Computed values

LT-GePtTi, niobium substitutional on titanium, site fraction 1/8
functional: r²SCAN
lattice parameter along the a axis: 5.961 Å
average bond length at the dopant site (4 nearest neighbors): 2.587 Å
change in cell volume per atom: 0.698 %

Hf2N [P42/mnm], (101) surface
functional: r²SCAN
work function: 3.29 eV

Fr3KSe2 [P-4m2, tetragonal]
functional: HSE
theoretical band gap: 2.07 eV

CuGa2MnRh4 [P4/mmm, tetragonal]
functional: r²SCAN
formation energy: -0.55 eV atom⁻¹

C13H21NO2S2 [P21]
functional: r2SCAN+rVV10
formation energy: -0.18 eV atom⁻¹

C6H9N3S3 [P63/m, hexagonal]
functional: r2SCAN+rVV10
energy above the convex hull: 180 meV/atom
atomisation energy per atom: 4.38 eV atom⁻¹
mass density: 1.66 g/cm3

Ba2Si (dibarium silicide) [Pnma, orthorhombic], (010) slab, 7.9 Å thick film
functional: HSE
remark: doubtful
surface ionisation energy: 2.32 eV

Cs2Ni3Se4 [Fmmm]
functional: r2SCAN with spin–orbit coupling
remark: The undoped crystal's own electrons and holes change the coefficient by 10 μV/K or more up to 10¹⁸ per cm³ at 600 K and up to 10¹⁹ at 900 K, and the second set's often at heavier doping and lower temperature too. Those values, of which some even have their sign reversed, hang on the gap, and on giving electrons and holes the same relaxation time. r2SCAN usually makes a gap too narrow. HSE06 gives these bands a gap of 1.93 eV
S (undoped, τ ∝ 1/DOS, 600 K): -111 μV K⁻¹
S (undoped, τ ∝ 1/DOS, 900 K): -124 μV K⁻¹

garnet-type Ga3Na3O12Te2
functional: GGA-PBEsol
mass density: 5.05 g/cm3

alpha-silver antimony disulfide [C2/c, monoclinic]
functional: r2SCAN+rVV10
shear modulus: 12 GPa
E: 31 GPa

CaMg2Bi2 [P-3m1], Li on Mg's site
functional: HSE
acceptor ionization energy (-1/0): 0.01 eV
trap depth Ec − Et (-1/0): 1.10 eV

InMg6Zn5 [P2/m, monoclinic]
functional: r²SCAN
Im ε_inter at ħω = 0.5 eV: 99
Im ε_inter at ħω = 0.75 eV: 79
Im ε_inter at ħω = 1 eV: 49
Im ε_inter at ħω = 1.25 eV: 27
Im ε_inter at ħω = 1.5 eV: 13
Im ε_inter at ħω = 2 eV: 10